Computed values

formula & space group & case & functional & surface energy γ [J/m²] \\
\hline
cubic AlCoSi & F-43m & (111) face, spin-unpolarized & r2SCAN & 1.7 \\